{"formula": "CsZn2(BO3)F2", "sg": "R32", "xc": "r2SCAN meta-GGA", "hole effective mass in the ab plane [mₑ]": 1.5}
{"formula": "Pd₃B", "sg": "Imm2, No. 44", "xc": "r2SCAN meta-GGA", "free-carrier plasma frequency [eV]": 5.29, "rms band velocity at the Fermi level [×10⁵ m/s]": 6.95, "bulk resistivity × electron mean free path [×10⁻¹⁶ Ω m²]": 12.7, "lowest free-carrier plasma energy [eV]": 4.70, "ħω_p (max) [eV]": 5.70, "product of resistivity and electron mean free path along the most favourable axis [×10⁻¹⁶ Ω m²]": 11.1}
{"formula": "Hf₂Rh₅Ir", "sg": "Pbam, No. 55", "xc": "r2SCAN meta-GGA", "unscreened intraband plasma energy [eV]": 5.27, "lowest bare plasma energy over all polarisations [eV]": 5.08, "energy of the lowest plasmon mode [eV]": 10.32, "plasmonic quality factor −ε1/ε2 at 633 nm": 0.50, "solar-weighted absorptance of an optically thick sample [%]": 37, "fraction of daylight transmitted by a 10-nm-thick film [%]": 32}
{"formula": "Rh₆In₂Sn₃B₂", "sg": "P-62m, No. 189", "xc": "r2SCAN meta-GGA", "reflectance at 450 nm [%]": 44, "reflectance at 550 nm [%]": 49, "reflectance at 633 nm [%]": 52, "reflectance at 650 nm [%]": 53}
{"formula": "AgCdGaTe₃", "sg": "I-42d, No. 122", "case": "(106) facet", "xc": "r2SCAN meta-GGA", "γ_surf [J/m^2]": 0.3}
{"formula": "C10H9ClO3", "sg": "P-1", "xc": "HSE06 hybrid DFT", "calculated E_gap [eV]": 3.0}
{"formula": "MgTiTa", "sg": "P4/nmm, No. 129", "xc": "r2SCAN meta-GGA", "hyperbolic spectral bandwidth Δ(ħω) [eV]": 0.00, "average imaginary part of the interband relative permittivity (800–2500 nm)": 48}
{"formula": "Zr₃Ni₅", "sg": "P4/mmm, No. 123", "xc": "r2SCAN meta-GGA", "free-carrier plasma frequency [eV]": 3.47, "rms band velocity at the Fermi level [×10⁵ m/s]": 3.47, "bulk resistivity × electron mean free path [×10⁻¹⁶ Ω m²]": 15.7, "lowest free-carrier plasma energy [eV]": 2.75, "ħω_p (max) [eV]": 3.78, "product of resistivity and electron mean free path along the most favourable axis [×10⁻¹⁶ Ω m²]": 13.3}
{"formula": "Na₃ScSi₂O₇", "sg": "Pnma, No. 62", "xc": "r2SCAN meta-GGA", "mean Bader effective charge QB of Na [e]": 0.89, "mean Bader effective charge QB of Sc [e]": 2.17, "mean Bader effective charge QB of Si [e]": 3.31, "mean Bader effective charge QB of O [e]": -1.64}
{"formula": "ordered Ga₀.₂₅Al₀.₇₅N", "sg": "Cm, No. 8", "case": "Si-for-Ga substitution", "xc": "HSE06 hybrid DFT", "E(0/+1) - E_VBM [eV]": 4.84, "E_CBM - E(0/+1) [eV]": 0.05}
{"formula": "Rb3Dy2HoO6", "sg": "C2/m", "xc": "r2SCAN shifted to the HSE06 gap", "n(0)": 1.83, "high-frequency dielectric constant": 3.35, "real refractive index (589 nm)": 1.86, "optical birefringence (λ → ∞)": 0.062, "birefringence Δn at 589 nm": 0.066, "Abbe's number": 42}
{"formula": "GdCuHg16Be2Se20", "sg": "P-4", "xc": "r2SCAN+rVV10", "remark": "the magnetic order is undecided", "max. atomic moment [Bohr magnetons]": 7.00, "saturation magnetisation μ_0M_s [T]": 0.07, "energy advantage of parallel spin alignment over the best alternative arrangement [meV per magnetic atom]": -3}
{"formula": "K₄UO₂(PO₄)₂", "sg": "P4₂/nmc, No. 137", "xc": "r2SCAN meta-GGA", "cV(298 K) [J g⁻¹ K⁻¹]": 0.513}
{"formula": "Zr6CuAg", "sg": "I4/mmm", "xc": "r2SCAN meta-GGA", "real dielectric function ε1(633 nm)": -10, "imaginary part of the dielectric constant at a wavelength of 633 nm": 23}
{"formula": "CoNi₃Se₄", "sg": "P-43m, No. 215", "xc": "DFT (PBEsol)", "near-Fermi-level density of states (DOS, window half-width ≈ 0.4 eV) [states/eV per atom]": 0.841, "spin polarisation of the electronic states near the Fermi level [%]": 8.93, "largest local magnetic moment (spin contribution) [Bohr magnetons]": 1.014, "E_MAE (easy axis > 0) [meV atom⁻¹]": 0.000, "MCA energy density (+ easy axis, − easy plane) [MJ/m³]": 0.000, "M_orb for the most magnetic atomic species [Bohr magnetons]": 0.037}
{"formula": "CePd₂Sn₃", "sg": "Pbcm, No. 57", "xc": "r2SCAN meta-GGA", "occupation n_5d per Ce atom": 2.1, "band center ε_5d − EF of occupied Ce states [eV]": -2.34, "occupation n_4f per Ce atom": 1.2, "band center ε_4f − EF of occupied Ce states [eV]": -0.44, "occupation n_4d per Pd atom": 9.3, "band center ε_4d − EF of occupied Pd states [eV]": -3.56}